Computed values

[r2SCAN] Ni3P [Cmcm, orthorhombic]: energy above hull = 7 meV/atom, cohesive energy = 4.77 eV/atom, states at Fermi level = 0.39 per eV per atom, unenhanced Sommerfeld coefficient = 3.68 mJ/(mol K²), density = 8.01 g/cm³; vs experiment: Ni3P (I-4): Sommerfeld coefficient 5.76 mJ/(mol K²) (single crystal), density 7.9 g/cm³ (pycnometry)